Simulation summary

Compound	Symmetry	Case	Functional	Remark	Result	measured
monoclinic ordered KTe0.5S1.5	P21/c, No. 14	-	r²SCAN+rVV10	-	molar heat capacity at constant volume at 50 K 28.2 J/(mol K); molar heat capacity at constant volume at 100 K 49.8 J/(mol K); molar heat capacity at constant volume at 200 K 65.4 J/(mol K); molar heat capacity at constant volume at 298 K 70.2 J/(mol K); molar heat capacity at constant volume at 600 K 73.5 J/(mol K); molar heat capacity at constant volume at 1000 K 74.4 J/(mol K)	-
Cu5Zn8 in which Pt and Ga respectively replace 3 of 10 Cu and 2 of 16 Zn atoms	-	-	r2SCAN	-	relative formation volume -4.25 %; formation enthalpy ΔHf -0.261 eV/atom; ΔE vs. competing phases 0.0072 eV/atom	-
Nb6MoCr	I4/mmm	-	r2SCAN	-	energy above the convex hull 69 meV atom⁻¹; cohesive energy 5.93 eV atom⁻¹; N(EF) 0.99 per eV per atom; unrenormalized Sommerfeld coefficient γ0 18.72 mJ/(mol K²); volumetric mass density 8.60 g/cc	-
alpha-MoB	-	[001] axis strained uniaxially by +1%	PBEsol+DMFT	-	γ 1.614 mJ/(mol K²)	unstrained MoB (phase not stated): Sommerfeld coefficient 2.32 mJ/(mol K²)
tetragonal Ru2SrGeAs	I4mm, No. 107	-	PBEsol+DMFT	-	γ 6.205 mJ/(mol K²)	-
Y3Rh2LiIn3	P-62m	-	PBEsol+DMFT	-	γ 10.836 mJ/(mol K²)	-
tetragonal Ir2NbZrCa	I-4m2, No. 119	-	r2SCAN	-	energy above the convex hull 6 meV atom⁻¹; cohesive energy 6.36 eV atom⁻¹; N(EF) 0.51 per eV per atom; unrenormalized Sommerfeld coefficient γ0 6.05 mJ/(mol K²); volumetric mass density 9.43 g/cc; formation energy with SOC -0.665 eV atom⁻¹	-
monoclinic C16H24I4CuN2	C2, No. 5	-	PBEsol+DMFT	doubtful: the run may have ended in a false, metastable or unconverged electronic or spin state	γ 39.62 mJ/(mol K²)	-
hexagonal V5Ge3	P63/mcm, No. 193	-	PBEsol+DMFT	-	γ 28.352 mJ/(mol K²)	-
tetragonal Ag2CoSc3	P4/mmm, No. 123	-	PBEsol+DMFT	-	γ 14.976 mJ/(mol K²)	-
ScMgZn	P63/mmc	-	r2SCAN	-	energy above the convex hull 7 meV atom⁻¹; cohesive energy 2.67 eV atom⁻¹; N(EF) 0.57 per eV per atom; unrenormalized Sommerfeld coefficient γ0 4.02 mJ/(mol K²); volumetric mass density 3.87 g/cc	-
monoclinic Nb4Hf2C3As3	C2/c, No. 15	-	r2SCAN	-	energy above the convex hull 1 meV atom⁻¹; cohesive energy 6.72 eV atom⁻¹; N(EF) 0.25 per eV per atom; unrenormalized Sommerfeld coefficient γ0 7.0 mJ/(mol K²); volumetric mass density 9.26 g/cc; formation energy with SOC -0.891 eV atom⁻¹	-
tetragonal GaAgSr4	P4/mmm, No. 123	-	r2SCAN	-	energy above the convex hull 35 meV atom⁻¹; cohesive energy 2.38 eV atom⁻¹; N(EF) 0.54 per eV per atom; unrenormalized Sommerfeld coefficient γ0 7.56 mJ/(mol K²); volumetric mass density 3.87 g/cc	-
namansilite (MnNaSi2O6)	-	-	r²SCAN+U	-	lattice vibrational entropy at 50 K 5 J/(mol K); lattice vibrational entropy at 100 K 28 J/(mol K); lattice vibrational entropy at 200 K 91 J/(mol K); lattice vibrational entropy at 298 K 150 J/(mol K); lattice vibrational entropy at 600 K 286 J/(mol K); lattice vibrational entropy at 1000 K 403 J/(mol K)	-
AgAsSe3	Cmce	-	PET-MAD, harmonic, on a structure that the potential relaxed and DFT didn't	-	edge ratio ν_high/ν_low of the lowest-lying vibrational band gap predicted by an ML potential (1 for a gapless spectrum) 1.24; ZPE (MLIP) 22.7 meV atom⁻¹; MLIP vibrational entropy S_vib at 298 K 226.5 J/(mol K)	-
FeAlSi2	Cmcm	-	PBEsol+DMFT	-	γ 4.548 mJ/(mol K²)	-
tetragonal Mg2GeSiP4	I-4, No. 82	-	r²SCAN, quasi-harmonic to first order, at constant pressure, with the electrons' part, if any	-	Cp(300 K) from r2SCAN 170.4 J/(mol K)	-
SrTe2	I4/mcm	-	r²SCAN+rVV10	-	molar heat capacity at constant volume at 50 K 42.3 J/(mol K); molar heat capacity at constant volume at 100 K 63.0 J/(mol K); molar heat capacity at constant volume at 200 K 71.4 J/(mol K); molar heat capacity at constant volume at 298 K 73.2 J/(mol K); molar heat capacity at constant volume at 600 K 74.4 J/(mol K); molar heat capacity at constant volume at 1000 K 74.7 J/(mol K)	-
Ti3Ni3Ge2Si	P-62m	-	r2SCAN	-	energy above the convex hull 60 meV atom⁻¹; cohesive energy 5.22 eV atom⁻¹; N(EF) 0.56 per eV per atom; unrenormalized Sommerfeld coefficient γ0 11.79 mJ/(mol K²); volumetric mass density 6.78 g/cc	-
cubic AlIrHfMg	F-43m, No. 216	-	r2SCAN	-	lattice vibrational entropy at 50 K 10.8 J/(mol K); lattice vibrational entropy at 100 K 37.2 J/(mol K); lattice vibrational entropy at 200 K 84.8 J/(mol K); lattice vibrational entropy at 298 K 119.6 J/(mol K); lattice vibrational entropy at 600 K 185.6 J/(mol K); lattice vibrational entropy at 1000 K 235.6 J/(mol K)	-
tetragonal Co2YSi2	I4/mmm, No. 139	at 5 GPa	PBEsol+DMFT	-	γ 7.670 mJ/(mol K²)	-
cubic PtIrMo6	Pm-3, No. 200	-	r2SCAN	-	orientation-averaged linear thermal expansion coefficient αL(300 K) 7.354 ppm/K; mean Gruneisen parameter ⟨γ⟩ (300 K) 2.447; CP(T = 300 K) 198.88 J/(mol K); S at 298.15 K 288.64 J/(mol K)	-
AcNiSn2	Cmcm	-	r2SCAN	-	energy above the convex hull 0.0 meV atom⁻¹; cohesive energy 4.34 eV atom⁻¹; N(EF) 0.45 per eV per atom; unrenormalized Sommerfeld coefficient γ0 4.28 mJ/(mol K²); volumetric mass density 8.71 g/cc; formation energy with SOC -0.661 eV atom⁻¹	-
C54 TiSi2	-	under biaxial strain of -3.6% in the (001) plane	PBEsol+DMFT	-	γ 2.817 mJ/(mol K²)	unstrained TiSi2 (face-centred orthorhombic, Fddd): Sommerfeld coefficient 3.36 mJ/(mol K²) (single crystal, low-temperature heat capacity)